Computed values

Calculations on Al5 Co1 Ru5 Ti1 in I-4m2 with PBEsol yield an electronic DOS in a window of about ±0.4 eV centered on the Fermi energy of 0.686 states/eV per atom.
With r2SCAN+U, we obtain for AgCr3O8 in C2/m a site magnetic moment (max.) of 2.32 μB, a magnetic polarization J of 0.00 T and a lowest energy among non-FM spin configurations, referenced to FM of -4 meV per magnetic atom.
Calculations on Ba1 S1 Se2 in P2_1 with the RPA on formation and cohesion (on r2SCAN's orbitals) yield an E_f (RPA) of -1.29 eV/atom and an E_coh (RPA) of 3.60 eV/atom.
With r2SCAN, we obtain for the (010) face of Ga2 Mg5 in Ibam (a half layer of Mg termination above Mg and Ga) an outward shift δz of outer Mg atoms with respect to mid-slab of -0.15 Å.
Calculations on SrP(10-10) (P-62m) on BAs(110) (F-43m) with r2SCAN+rVV10 yield a work of separation W_sep of 1.46 J/m2, a minimum distance across the interface d_min of 2.04 Å and an interface dipole (ID) of -2.46 eV.
With PET-OMat-S (machine-learned potential), we obtain for Ge5 S4 Te1 in R-3m a lowest zone-center optical phonon frequency (negative if imaginary) of -129.1 cm⁻¹.
Calculations on Cl8 Mg1 Pb2 Sr1 in P2/m with r2SCAN+rVV10 yield a splitting of the top two valence bands of 0.13 eV.
With r2SCAN, we obtain for Cu1 Sn1 Ta1 in P6_3/mmc a lowest zone-center optical phonon frequency (negative if imaginary) of 74.09 cm⁻¹.
With r2SCAN, we obtain for Al1 Au1 Ca1 in P-62m a heat of formation of -0.70 eV/atom.
With PBEsol, we obtain for Al2 Cd2 O5 in R3m a computed electronic band gap of 0.32 eV.
Calculations on Ca2 Sc3 Sn4 in P2_1/c with r2SCAN yield a maximum ρλ over the transport axes of 172 ×10⁻¹⁶ Ω m² and a spin polarization P of the electric current of 79 %.
With PBEsol, we obtain for Mn2 Ni2 Pd1 Pt1 in P4/mmm (under 4 GPa) (remark: doubtful) an E_MAE (easy axis > 0) of 0.231 meV/atom and a MCA energy density (+ easy axis, − easy plane) of 2.930 MJ/m³.
Calculations on Ag1 Ga2 Pd2 in P4/mbm with r2SCAN yield a density of electronic states at ε_F of 0.31 per eV per atom.
With r2SCAN, we obtain for Al6 O12 Po1 Yb4 in I-43m a mean Bader basin volume V_Bader of Yb of 18.5 Å3, a mean Bader basin volume V_Bader of Al of 3.5 Å3, a mean Bader basin volume V_Bader of Po of 66.5 Å3 and a mean Bader basin volume V_Bader of O of 18.9 Å3.
With r2SCAN, we obtain for Mn1 V2 in I4/mmm a real part ε_1 of the complex permittivity for 633 nm light of 7.8 and an imaginary permittivity ε″ at 633 nm of 35.
Calculations on Bi1 O2 Sr2 Te3 Y1 in Cm with HSE06 yield a lattice constant a of 14.32 Å, a b of 4.280 Å, a unit-cell parameter c of 9.654 Å, a density of 5.851 g cm⁻³, a mean nearest-neighbor separation of 2.493 Å and a β (conventional cell) of 121.6 °.